Calculated properties

compound  case  method  relative area of the {211} form in the equilibrium morphology [%]
chalcopyrite MgSiP₂  face: (2 1 1)  r2SCAN+rVV10  0.0